Calculated properties

[GGA-PBEsol] ordered AlAs0.4Sb0.6 in #8: hole eff. mass (directional harmonic avg.) = 0.199 m₀, Hill shear modulus = 32.35 GPa, Hill-averaged Young's modulus = 82.23 GPa, Hill-averaged Poisson ratio = 0.271, Vickers hardness HV from an empirical formula = 4.884 GPa
[BEEF-vdW] YCuSTe in #166: hole eff. mass (directional harmonic avg.) = 0.603 m₀
[GFN1-xTB (tight binding)] Ti2Si5C7 in #160: hole eff. mass (directional harmonic avg.) = 1.502 m₀
[r2SCAN+D3(BJ)-ATM] MgZnSc4O8 in R3m: hole eff. mass (directional harmonic avg.) = 2.925 m₀
[GGA-PBEsol] Mg2Zn6SeSTe6 in #8: hole eff. mass (directional harmonic avg.) = 0.234 m₀
[revTPSS] CsSb in #14: hole eff. mass (directional harmonic avg.) = 0.597 m₀
[PBEsol+D3] Zn2CdTeO6 in #146 (remark: doubtful): hole eff. mass (directional harmonic avg.) = 1.807 m₀
[BEEF-vdW] KGaSiS4 in #82: hole eff. mass (directional harmonic avg.) = 1.952 m₀
[r²SCAN] Mg2Ti2Ir2InAl in #115, biaxially strained by +1% in the (001) plane, cell otherwise fixed: hole eff. mass (directional harmonic avg.) = 0.669 m₀, optical transition energy (median) = 2.621 eV, strain energy = 2.930 meV atom⁻¹, mean in-plane normal stress in the tension-positive convention = 3.126 GPa
[DFT-LDA] Na2In2SiGe3O12 in #1: hole eff. mass (directional harmonic avg.) = 2.825 m₀
[r²SCAN] LiTiRhSi in F-43m (remark: doubtful): hole eff. mass (directional harmonic avg.) = 0.952 m₀
[r2SCAN+D3(BJ)] YClBr2 in C2/m: hole eff. mass (directional harmonic avg.) = 1.487 m₀